Computed values

compound & space group & theory & volume of the unit cell [Å³] & number of atoms in the cell & volume per atom [Å³] \\
\hline
ordered Ba₀.₅Sr₀.₅ZrAs₂O₈ & No. 12 & PBEsol & 746.9 & 48 & 15.56 \\